Simulation summary

r²SCAN gives hexagonal YScO3 (P63cm) a Fröhlich polaron coupling constant for holes of 3.52, a hole-polaron binding energy Eb of 281 meV and an effective LO phonon energy ħω_LO of 76 meV.
r²SCAN with spin–orbit coupling predicts that holes in the valence band of monoclinic Na(CH4ON2)Cl·H2O (C2) (remark: The holes are so heavy that they may hop rather than move in bands, which the calculation assumes) has a highest power factor normalised by the relaxation time at 300 K of 12 ×10¹⁰ W/(m K² s), a highest power factor normalised by the relaxation time at 600 K of 18 ×10¹⁰ W/(m K² s) and a highest power factor normalised by the relaxation time at 900 K of 17 ×10¹⁰ W/(m K² s).